DFT results

Compound; Symmetry; Theory; Result
AsInLi; P3̄m1, trigonal; GGA-PBEsol; "volume of the conventional unit cell 135.3 Å³; number of formula units Z 2"
AsIn₂P; P4̄m2, tetragonal; PW91; "volume of the conventional unit cell 111.0 Å³; number of formula units Z 1; volume per atom 27.76 Å³"
Co₂MgP₂; Fmmm, orthorhombic; r²SCAN; volume of the conventional unit cell (20 atoms) 250.4 Å³
Zr2PdAu3Al2; P3m1; SOGGA; "volume of the conventional unit cell 140.8 Å³; number of formula units Z 1"
Al₆CuNi₂; Immm, orthorhombic; r²SCAN; "volume of the conventional unit cell (18 atoms) 273.8 Å³; volume per atom 15.21 Å³"
2H-S₂Sn; -; rev-vdW-DF2; volume of the conventional unit cell (3 atoms) 69.01 Å³
HfPd₆Sc; P4/mmm, tetragonal; SevenNet-0 (machine-learned potential); "volume of the conventional unit cell (8 atoms) 129.4 Å³; volume per atom 16.17 Å³"
CHfMoN; P3m1, trigonal; GGA-PBE; "volume of the conventional unit cell 45.12 Å³; number of formula units Z 1"
BaHfO₆SrTi; Pmm2, orthorhombic; vdW-DF2; "volume of the conventional unit cell 144.1 Å³; number of formula units Z 1; volume per atom 14.41 Å³"
Co₃Ni₂Pt; C2/m, monoclinic; GGA-PBEsol; "volume of the conventional unit cell 136.0 Å³; number of atoms in the cell 12"
IrLiTe₂; P3̄m1, trigonal; B1WC; volume of the conventional unit cell (Z = 1) 84.47 Å³
As₂BiLa₆P₂Sb; C2/m, monoclinic; MACE-MPA-0 (machine-learned potential); "volume of the conventional unit cell 747.8 Å³; number of atoms in the cell 24"
YAu2Sn; Fm-3m; r²SCAN; "volume of the conventional unit cell (16 atoms) 342.9 Å³; volume per atom 21.43 Å³"
GeS₂; Pm, monoclinic; r²SCAN+rVV10; "volume of the conventional unit cell 1399 Å³; number of formula units Z 21"
AsKSn; P3m1, trigonal; GGA-PBEsol; "volume of the conventional unit cell 93.44 Å³; number of formula units Z 1"
As₂Ba₃O₈; R3̄m, rhombohedral; r²SCAN; "volume of the conventional unit cell (hexagonal axes) 616.6 Å³; number of formula units Z 3"
Co₆Hf₅Zn; Immm, orthorhombic; r²SCAN; volume of the conventional unit cell (24 atoms) 362.9 Å³
O₄RuTl; P4₂/mmc, tetragonal; r²SCAN; "volume of the conventional unit cell 171.6 Å³; number of formula units Z 2"
Co₄NiTi; F4̄3m, cubic; GGA-PBEsol; "volume of the conventional unit cell 273.4 Å³; number of atoms in the cell 24"
AlGaIn₂O₆; R3, rhombohedral; SevenNet-0 (machine-learned potential); "volume of the conventional unit cell (hexagonal axes) 337.1 Å³; number of formula units Z 3; volume per atom 11.24 Å³"
Fe₃PtSi₄; R3, rhombohedral; r²SCAN; volume of the conventional unit cell (hexagonal axes, Z = 3) 280.0 Å³
NPThZn; R3̄m, rhombohedral; GGA-PBEsol; "volume of the conventional unit cell (hexagonal axes) 424.1 Å³; number of atoms in the cell 24"
Hf₂NZn; R3̄m, rhombohedral; GGA-PBEsol; "volume of the conventional unit cell (hexagonal axes) 181.5 Å³; number of atoms in the cell 12"
CaO₉Sr₂Ti₃; Pm, monoclinic; r²SCAN; "volume of the conventional unit cell 703.8 Å³; number of formula units Z 4"